Calculated properties

r²SCAN run on BaV2SiO8 in P-3 finished: E(VB) − E(VB−1) = 0.04 eV
r²SCAN + SOC run on BiMnS2Br in C2/m finished: MCA constant = 0.42 MJ/m³, anisotropy energy E_ani = 0.31 meV per magnetic atom
r²SCAN run on Sr₂CaInN in P4/mmm, tetragonal finished: lattice constant a = 5.334 Å, cell length c = 4.867 Å
r²SCAN+rVV10 with HSE06 band edges run on TaI2Cl3 in P-1, Cl vacancy, site 2i at 0.27 0.0 0.25 (remark: further charges may be stable) finished: ZPL for capture of a valence-band hole (initial charge state 0) = 1.64 eV, structural relaxation energy after a defect of charge 0 captures a hole = 0.20 eV, ⟨ħω⟩ (h⁺ capture, initial q = 0) = 28 meV, classical barrier ΔE_b for non-radiative hole capture in the 0 charge state = 2.61 eV, peak photon energy emitted if hole capture by the 0 charge state is radiative = 1.44 eV, 300 K emission peak width (FWHM) for capture of a VBM hole by the 0 charge state = 0.25 eV
r²SCAN run on MoO₃ in Pna2₁, orthorhombic, for T = 600 K finished: cubic anharmonicity of the forces at classical thermal amplitudes as a percentage of the harmonic term = 19, 4ph percentage of the scattering rate of heat-carrying modes = 19, percentage of lattice thermal conductivity from wave-like tunnelling = 27
r²SCAN run on BaGe7P12 in R-3 finished: temperature derivative of the valence band maximum energy at 300 K without thermal expansion = 0.10 meV/K, zero-point renormalization of the valence band maximum at fixed lattice parameters = 22 meV, phonon-induced shift of the valence band top at T = 300 K in a fixed cell = 40 meV
r²SCAN run on LaY4Pd5 in P4/mmm (remark: metallic, and in good metals electrons carry most of the heat) finished: K/μ = 3.24, longitudinal wave velocity = 4.09 km/s, sound velocity v_T (shear mode) = 1.91 km/s, average sound velocity = 2.16 km/s, θ_Debye = 229 K, κ_L,min = 0.56 W m-1 K-1
r²SCAN run on CaYPtCu in F4̄3m, cubic finished: nearest-neighbour Ca–Cu distance = 3.00 Å, nearest-neighbour Ca–Pt distance = 3.00 Å, nearest-neighbour Y–Pt distance = 3.00 Å
PBEsol run on ordered MgSe₀.₁₂₅Te₀.₈₇₅ in Fmm2, orthorhombic, (100)-plane biaxial strain: -1.5% finished: effective mass of electrons = 0.18 m_0
r²SCAN+rVV10 shifted to the HSE06 gap run on AsN₂H₆ in P1̄, triclinic finished: theoretical absorption onset energy minus bandgap = 0.01 eV, direct absorption onset at α = 10 μm⁻¹ = 0.61 eV, ideal solar conversion efficiency of a 0.5 micron thick PV cell without phonon-assisted absorption = 18.0 %
r²SCAN run on La₃RhSe₂ in I4/mmm, tetragonal finished: modulus of rigidity = 31 GPa, Young's modulus of elasticity = 81 GPa
HSE06 run on ordered TiPtNiIn₀.₅Al₀.₅ in P4̄m2, tetragonal (remark: without LO-TO splitting) finished: ω_max(Γ) = 320 cm⁻¹
HSE06 run on Sc₃AuO₆ in P1̄, triclinic, (100) face, 9.6 Å thick film finished: surface formation energy = 1.39 J/m²
r²SCAN run on Sc3CrMn8 in P1 finished: worst-axis resistivity scaling figure of merit ρ_0 × λ = 67.2 ×10⁻¹⁶ Ω m²
r²SCAN+U run on Ni2AlO4 in Imma finished: Ni 3d projected DOS at the Fermi level (states/eV per Ni atom) = 0.23, Al 3p projected DOS at the Fermi level (states/eV per Al atom) = 0.008, O 2p projected DOS at the Fermi level (states/eV per O atom) = 0.17
WC run on K2AuAs in Cmcm (remark: doubtful: it includes the strain energy of another functional's geometry) finished: enthalpy of formation = -0.49 eV per atom
r²SCAN run on ScZrAs in P4/nmm finished: Sc 3d projected DOS at the Fermi level (states/eV per Sc atom) = 1.41, Zr 4d projected DOS at the Fermi level (states/eV per Zr atom) = 0.95, As 4s projected DOS at the Fermi level (states/eV per As atom) = 0.005, As 4p projected DOS at the Fermi level (states/eV per As atom) = 0.044
HISS run on CaNiSi2 in Cmcm finished: electronic DOS in a window of about ±0.4 eV centered on the Fermi energy = 0.235 states/eV per atom
r²SCAN+rVV10 run on Ni (100)/1L-MoSi₂N₄ junction finished: work per unit area to rigidly separate the interface = 0.847 J/m², interlayer spacing at the contact = 2.12 Å, WF of the contact = 5.07 eV, vacuum level change (sheet-covered minus bare surface) = -1.59 eV
r²SCAN run on NaNiH3 in Pm-3m, at 300 K finished: phononic part of the thermal conductivity = 37 W m-1 K-1, isotopically pure lattice thermal conductivity = 46 W m-1 K-1, κ_L at 100 nm grain size = 24 W m-1 K-1, phonon thermal diffusivity = 14 mm²/s, isochoric heat capacity Cv = 2.65 MJ/(m³ K), heat-capacity-weighted anharmonic linewidth-to-frequency ratio in percent = 1.1
optB86b-vdW run on Mg10Si3O14(OH)4 in Pnn2 finished: B_0 = 143 GPa [observed: Mg10Si3O14(OH)4 (superhydrous phase B, Pnnm): bulk modulus 132.2 GPa (300 K, Birch-Murnaghan fit, pressure derivative fixed at 5.8, in situ X-ray diffraction)]
r²SCAN+rVV10 run on Sr2CaBiP in P4/mmm finished: convex hull distance ΔE_hull = 119 meV per atom, E_coh per atom = 3.55 eV per atom, density ρ = 4.26 g cm⁻³, DFT+SOC formation energy = -1.101 eV per atom
r²SCAN-L run on Ta3Ir in Pm-3n finished: enthalpy of formation = -0.48 eV per atom
r²SCAN+rVV10 run on Ge₀.₁₃Sb₀.₃₂Te₀.₅₅ glass (remark: a learned potential made the glass; this method failed its lab check; its conductivities tend to be low) finished: Allen-Feldman thermal conductivity at 600 K = 0.156 W m-1 K-1